Calculated properties

With r2SCAN+U, we obtain for Rb2NiF6 [Fm-3m] a bulk-to-shear modulus ratio of 2.16, a vl of 3.06 km/s, a shear sound velocity of 1.64 km/s, a Debye velocity of 1.83 km/s, a ΘD of 214 K and a glass limit of κ_lat of 0.54 W/(m K).
With DFT (r2SCAN), we obtain for CaMg3Ag4 [P4/mmm, no. 123] (remark: metallic, and in good metals electrons carry most of the heat) a bulk-to-shear modulus ratio of 2.36, a vl of 4.02 km/s, a shear sound velocity of 2.09 km/s, a Debye velocity of 2.34 km/s, a ΘD of 257 K and a glass limit of κ_lat of 0.62 W/(m K).
Calculations on Hg2CdS3 [Cmc2_1, no. 36] with r2SCAN+rVV10 yield a bulk-to-shear modulus ratio of 4.40, a vl of 3.49 km/s, a shear sound velocity of 1.46 km/s, a Debye velocity of 1.65 km/s, a ΘD of 167 K and a glass limit of κ_lat of 0.41 W/(m K).
With r2SCAN+rVV10, we obtain for Ag(NH3)Br [P2_1/m, no. 11] a bulk-to-shear modulus ratio of 2.55, a vl of 2.66 km/s, a shear sound velocity of 1.35 km/s, a Debye velocity of 1.51 km/s, a ΘD of 190 K and a glass limit of κ_lat of 0.53 W/(m K).
With DFT (r2SCAN), we obtain for Tm2ZnS4 [Pnma, no. 62] a bulk-to-shear modulus ratio of 2.25, a vl of 4.67 km/s, a shear sound velocity of 2.46 km/s, a Debye velocity of 2.75 km/s, a ΘD of 288 K and a glass limit of κ_lat of 0.66 W/(m K).
Calculations on Sc2Pd2In [P4/mbm, no. 127] with DFT (r2SCAN) (remark: metallic, and in good metals electrons carry most of the heat) yield a bulk-to-shear modulus ratio of 2.65, a vl of 4.73 km/s, a shear sound velocity of 2.37 km/s, a Debye velocity of 2.66 km/s, a ΘD of 297 K and a glass limit of κ_lat of 0.74 W/(m K).
With DFT (r2SCAN), we obtain for MgGe(BO3)2 [R-3] a bulk-to-shear modulus ratio of 1.57, a vl of 8.72 km/s, a shear sound velocity of 5.12 km/s, a Debye velocity of 5.67 km/s, a ΘD of 821 K and a glass limit of κ_lat of 2.5 W/(m K).
With DFT (r2SCAN), we obtain for YIr6B5 [C2/m, no. 12] (remark: metallic, and in good metals electrons carry most of the heat) a bulk-to-shear modulus ratio of 2.45, a vl of 5.14 km/s, a shear sound velocity of 2.64 km/s, a Debye velocity of 2.96 km/s, a ΘD of 377 K and a glass limit of κ_lat of 1.1 W/(m K).
With DFT (r2SCAN), we obtain for SrY2Si3O10 [P-1, no. 2] a bulk-to-shear modulus ratio of 1.95, a vl of 6.34 km/s, a shear sound velocity of 3.50 km/s, a Debye velocity of 3.90 km/s, a ΘD of 496 K and a glass limit of κ_lat of 1.4 W/(m K).
Calculations on C9H16DyNaO9 [P-1, no. 2] with r2SCAN+rVV10 yield a bulk-to-shear modulus ratio of 1.64, a vl of 3.25 km/s, a shear sound velocity of 1.89 km/s, a Debye velocity of 2.09 km/s, a ΘD of 297 K and a glass limit of κ_lat of 0.89 W/(m K).
Calculations on SrYIn6 [P4/mmm] with DFT (r2SCAN) (remark: metallic, and in good metals electrons carry most of the heat) yield a bulk-to-shear modulus ratio of 1.78, a vl of 3.47 km/s, a shear sound velocity of 1.96 km/s, a Debye velocity of 2.18 km/s, a ΘD of 219 K and a glass limit of κ_lat of 0.47 W/(m K).
Calculations on FeGeS [P2_1/c, no. 14] with DFT (r2SCAN) yield a bulk-to-shear modulus ratio of 1.20, a vl of 6.85 km/s, a shear sound velocity of 4.30 km/s, a Debye velocity of 4.74 km/s, a ΘD of 585 K and a glass limit of κ_lat of 1.5 W/(m K).
Calculations on Sr2GaAlS5 [Cmc2_1, no. 36] with DFT (r2SCAN) yield a bulk-to-shear modulus ratio of 1.88, a vl of 5.02 km/s, a shear sound velocity of 2.80 km/s, a Debye velocity of 3.12 km/s, a ΘD of 330 K and a glass limit of κ_lat of 0.75 W/(m K).
With DFT (r2SCAN), we obtain for Pd6AuSn [P4/mmm, no. 123] (remark: metallic, and in good metals electrons carry most of the heat) a bulk-to-shear modulus ratio of 4.22, a vl of 4.24 km/s, a shear sound velocity of 1.80 km/s, a Debye velocity of 2.03 km/s, a ΘD of 241 K and a glass limit of κ_lat of 0.69 W/(m K).
With DFT (r2SCAN), we obtain for Cu3NiS4 [I-42m] (remark: metallic, and in good metals electrons carry most of the heat) a bulk-to-shear modulus ratio of 4.45, a vl of 5.01 km/s, a shear sound velocity of 2.08 km/s, a Debye velocity of 2.36 km/s, a ΘD of 272 K and a glass limit of κ_lat of 0.77 W/(m K).
With DFT (r2SCAN), we obtain for Ta5VIr2 [P-4m2, no. 115] (remark: metallic, and in good metals electrons carry most of the heat) a bulk-to-shear modulus ratio of 1.93, a vl of 5.07 km/s, a shear sound velocity of 2.81 km/s, a Debye velocity of 3.13 km/s, a ΘD of 366 K and a glass limit of κ_lat of 0.92 W/(m K).